Simulation summary

Q: What does HSE give for LuO₉Ta₃ (P2₁/m)?
A: The electronic permittivity is 4.56, the refractive index is 2.14, the birefringence is 0.086, the reflectance below the gap is 0.131 and the electronic polarisability is 20.5 Å³ per formula unit.